Computed values

CaSc2ZrO6 in P21/c was studied in DFT-PBEsol, where its unit cell volume equals 251.5 Å³ and its number of atoms in the cell equals 20. Ge3SnC6 in R3m was studied in rev-vdW-DF2, where its volume of the unit cell (hexagonal axes, 30 atoms) equals 352.2 Å³. Within r²SCAN+rVV10, monoclinic C12H8Cl2N4Pd in P2_1/c is found to have a volume of the conventional unit cell of 679.3 Å³, a number of formula units Z of 2 and a volume per atom of 12.58 Å³. cubic Hf-Rh compound HfRh3 in Pm-3m was studied in DFT-PBEsol, where its unit cell volume (4 atoms) equals 59.07 Å³. Within DFT-r2SCAN, monoclinic Rh-Ir-Pt compound Rh5Ir2Pt5 in C2/m is found to have a conventional cell volume (Z = 2) of 346.6 Å³. cubic Pd-In compound Pd3In in Pm-3m was studied in DFT (LDA), where its unit cell volume (Z = 1) equals 60.75 Å³ and its volume per atom equals 15.19 Å³. Within DFT-PBE, monoclinic Ti-Nb-Sn compound Ti5Nb7Sn4 in P2 is found to have a conventional cell volume of 295.8 Å³ and a number of formula units Z of 1. hexagonal Ta-Cu compound TaCu2 in P6/mmm was studied in rSCAN, where its cell volume V equals 40.60 Å³ and its number of atoms in the cell equals 3. tetragonal Mg2SiGeAs4 in I-4 was studied in DFT (LDA), where its volume of the conventional unit cell equals 372.8 Å³ and its number of formula units Z equals 2. Within rSCAN, orthorhombic OsSbP in Pmn2_1 is found to have a unit cell volume (Z = 2) of 108.4 Å³. Within rSCAN, trigonal ordered Sn0.5Ge0.5 in P3m1 is found to have a cell volume V of 94.53 Å³ and a number of atoms in the cell of 4. Within TM, rhombohedral cesium copper arsenide Cs3Cu3As2 in R-3m is found to have a volume of the conventional unit cell (hexagonal axes, 24 atoms) of 686.3 Å³. rhombohedral GaAl3As3Sb in R3m was studied in PET-OMat-S (machine-learned potential), where its cell volume V (hexagonal axes) equals 604.5 Å³, its number of formula units Z equals 3 and its volume per atom equals 25.19 Å³. tetragonal Al7As5Sb2 in I-4m2 was studied in DFT-r2SCAN, where its unit cell volume equals 690.2 Å³ and its number of atoms in the cell equals 28. Within DFT-r2SCAN, monoclinic aluminum hafnium molybdenum oxide Al2HfMoO8 in Cm is found to have a conventional cell volume of 285.0 Å³ and a number of formula units Z of 2. Within LAK, trigonal ordered Sn0.25Ge0.375Si0.375 in P3m1 is found to have a volume of the unit cell (8 atoms) of 206.2 Å³. Within DFT-r2SCAN, hexagonal titanium cobalt silicide Ti2Co3Si in P6_3/mmc is found to have a unit cell volume of 144.6 Å³ and a number of formula units Z of 2. Within HSEsol, tetragonal Ca-Pt-Ni-Ga compound CaPtNiGa2 in I-4m2 is found to have a conventional cell volume (10 atoms) of 170.5 Å³. Within DFT-PBE, ZnZrO3 in C2/m is found to have a unit cell volume of 273.7 Å³ and a number of atoms in the cell of 20. Within DFT-PBEsol, trigonal barium strontium hafnium oxide Ba2SrHf3O9 in P-3m1 is found to have a unit cell volume of 213.0 Å³ and a number of atoms in the cell of 15. orthorhombic yttrium cobalt germanide Y3Co2Ge2 in Pbcm was studied in DFT-PBE, where its cell volume V (28 atoms) equals 546.6 Å³. In3AlN3As in P3m1 was studied in DFT-PBEsol, where its volume of the unit cell (8 atoms) equals 133.3 Å³. Within r²SCAN+U, huntite-type PrFe3(BO3)4 is found to have a conventional cell volume (hexagonal axes, 60 atoms) of 615.0 Å³ and a volume per atom of 10.25 Å³. calcite-type MnCO3 was studied in RPBE, where its unit-cell volume (hexagonal axes, 30 atoms) equals 332.4 Å³. L21 VFe2Al was studied in DFT (LDA), where its cell volume V equals 174.3 Å³ and its number of atoms in the cell equals 16. cubic Hf-Sc-Au-Ga compound HfScAuGa in F-43m was studied in DFT-PBE, where its conventional cell volume equals 311.2 Å³ and its number of formula units Z equals 4. L10 AuCu in P4/mmm was studied in DFT (LDA), where its conventional cell volume equals 27.99 Å³ and its number of atoms in the cell equals 2. monoclinic OsSi23O48 in C2/m was studied in r²SCAN0, where its volume of the unit cell equals 1117 Å³ and its number of atoms in the cell equals 144. trigonal Al-Cu compound Al2Cu in P-3m1 was studied in SevenNet-0 (machine-learned potential), where its conventional cell volume (Z = 1) equals 43.87 Å³. Within PBE+D3, 2H-SiC in P63mc is found to have a unit cell volume of 41.57 Å³ and a number of atoms in the cell of 4. triclinic yttrium tungsten nitride YWN2 in P-1 was studied in DFT-r2SCAN, where its unit cell volume (Z = 4) equals 189.8 Å³. V2O5 in C2/m was studied in PET-MAD-S 1.6+D3(BJ) (machine-learned potential), where its volume of the conventional unit cell equals 175.5 Å³ and its number of atoms in the cell equals 14.